Experimentally, unstrained WS2 (3R, R3m) has an optical gap of 2.07 eV. With MN15, we obtain for rhombohedral WS2 (strained +3% in shear between [1-100] and [11-20]) a calculated band gap Eg of 3.10 eV.

Calculations on monoclinic Nb3Fe [#11] with DFT (r2SCAN) yield a calculated band gap Eg of 0.00 eV.

Calculations on a chemically disordered alloy of Zn(Ga0.25Rh0.75)2O4 [#227] with hybrid DFT (HSE06) yield a calculated band gap Eg of 3.20 eV.

Calculations on monoclinic CeZrN2Te [#11] with hybrid DFT (HSE06) yield a calculated band gap Eg of 1.13 eV.

Calculations on rhombohedral AuSbTe2 [#166] with r2SCAN+rVV10 yield a calculated band gap Eg of 0.00 eV.

Calculations on a (010) slab of orthorhombic MnFe2Ni3 [#38] (t_film = 5.2 Å) with hybrid DFT (HSE06) yield a calculated band gap Eg of 0.00 eV.

With DD-r2SCANH, we obtain for GeBiTe2Se [C2] (-0.5% biaxial strain in the (001) plane) a calculated band gap Eg of 0.86 eV.

With hybrid DFT (HSE06), we obtain for monoclinic LiLaIn2Cl6 [#12] a calculated band gap Eg of 3.77 eV.

With DD-r2SCANH, we obtain for monoclinic NaAl2S3I [#8] (-2.25% (001) biaxial strain) a calculated band gap Eg of 4.58 eV.

With hybrid DFT (HSE06), we obtain for triclinic MoSb2O6 [#2] a calculated band gap Eg of 2.40 eV.

With DFT (r2SCAN), we obtain for orthorhombic MnFe4Ge [#65] a calculated band gap Eg of 0.00 eV.

With hybrid DFT (HSE06), we obtain for a chemically disordered alloy of Zn0.857Pb0.143Te [#216] (remark: The cell didn't keep the structure that is given, since its atoms moved up to 1.4 Å from their sites, so its values are those of a distorted form) a calculated band gap Eg of 1.74 eV.

Calculations on a two-dimensional structure of monoclinic CoTeBr [#12] (number of layers: 1) with N12-SX yield a calculated band gap Eg of 1.95 eV.

With HSE12s, we obtain for monoclinic ScGaAl2N4 [#12] a calculated band gap Eg of 3.26 eV.

In experiments on BaO (Fm-3m), the band gap is 4.2 eV (single crystal). With hybrid DFT (HSE06), we obtain for B1 BaO a calculated band gap Eg of 3.17 eV.

Calculations on triclinic Cs3AgF6 [#2] (at 4 GPa) with HSE12 (remark: doubtful: the cells may be in different spin or electronic states, so their differences needn't come from the stated change) yield a calculated band gap Eg of 2.87 eV.